compound; space group; system; method; net spin moment of the cell [μB]; largest spin moment on one atom [μB]
monoclinic Al1 In5 P6; C2; P_i^0 defect, simulation box of 36 atoms; r2SCAN+D4; 1; 0.257